Simulation summary

With r2SCAN+rVV10, we obtain for CuO4Pb3 (Cmcm) a Cu-projected spin moment magnitude from a calculation with spin-orbit coupling of 0.51 μ_B.

With r2SCAN+U+rVV10, we obtain for HgI3Mn (P-1) a Mn-projected spin moment magnitude from a calculation with spin-orbit coupling of 4.48 μ_B.

Calculations on Bi2FeGaO6 (P1) with r2SCAN+U yield a Fe-projected spin moment magnitude from a calculation with spin-orbit coupling of 3.77 μ_B.

Calculations on Li2NpTe4Tl2 (C2/m) with r2SCAN+rVV10 yield a Np-projected spin moment magnitude from a calculation with spin-orbit coupling of 3.15 μ_B.

With r2SCAN+U+rVV10, we obtain for VI2·2H2O (P-1) a V-projected spin moment magnitude from a calculation with spin-orbit coupling of 2.26 μ_B.

With r2SCAN+U, we obtain for Cl6KNpTl (P-31c) a Np-projected spin moment magnitude from a calculation with spin-orbit coupling of 2.73 μ_B and a spin contribution to the total magnetic moment with SOC of 2.87 μB per formula unit.

With DFT (r2SCAN), we obtain for Na2PbPuS4 (P2/m) a Pu-projected spin moment magnitude from a calculation with spin-orbit coupling of 3.88 μ_B.

With DFT (r2SCAN), we obtain for InPt9V2 (P4/mmm) a V-projected spin moment magnitude from a calculation with spin-orbit coupling of 1.43 μ_B.